PtTi2O6 (space group P21/c) was studied in r²SCAN, where its cell volume V equals 748.8 Å³ and its number of formula units Z equals 8. K3P (space group P63/mmc) was studied in r²SCAN, where its cell volume V (8 atoms) equals 276.3 Å³ and its volume per atom equals 34.54 Å³. MgCd2ZnSe4 (space group R3m) was studied in HSE03, where its cell volume V (hexagonal axes) equals 646.2 Å³ and its number of formula units Z equals 3. In2Al5As4P3 (space group R3m) was studied in r²SCAN, where its cell volume V (hexagonal axes) equals 979.0 Å³, its number of atoms in the cell equals 42 and its volume per atom equals 23.31 Å³. Within PBEsol, Ni2InSn3 (space group P42/mcm) is found to have a cell volume V of 234.5 Å³ and a number of formula units Z of 2. Zr2Si (space group P63/mmc) was studied in SevenNet-l3i5 (machine-learned potential), where its cell volume V (6 atoms) equals 113.5 Å³ and its volume per atom equals 18.91 Å³. Within r²SCAN, MnNi2P (space group P4/mmm) is found to have a cell volume V of 44.74 Å³, a number of atoms in the cell of 4 and a volume per atom of 11.19 Å³. beta-CoAl was studied in PBE, where its cell volume V equals 23.32 Å³ and its number of atoms in the cell equals 2. Fe2GaB2 (space group I41/amd) was studied in r²SCAN, where its cell volume V (20 atoms) equals 182.8 Å³. MgZn3Se4 (space group Cc) was studied in PBEsol, where its cell volume V equals 746.5 Å³ and its number of formula units Z equals 4. TaW3 (space group Immm) was studied in mBEEF, where its cell volume V equals 126.4 Å³ and its number of atoms in the cell equals 8. Within r2SCAN+rVV10, Ruddlesden–Popper Cs3Cd2Cl7 is found to have a cell volume V (24 atoms) of 743.0 Å³ and a volume per atom of 30.96 Å³. Within r2SCAN-L, AlB3P2As2 (space group Cmm2) is found to have a cell volume V of 238.1 Å³, a number of formula units Z of 2 and a volume per atom of 14.88 Å³. Within MACE-MPA-0 (machine-learned potential), NbCrCN (space group P3m1) is found to have a cell volume V of 39.10 Å³ and a number of formula units Z of 1. Within r2SCAN+U, Ti2VO5 (space group Cmcm) is found to have a cell volume V (32 atoms) of 370.9 Å³. Within r²SCAN, Gd2CoZnAs2O2 (space group P-4m2) is found to have a cell volume V of 136.8 Å³ and a number of atoms in the cell of 8.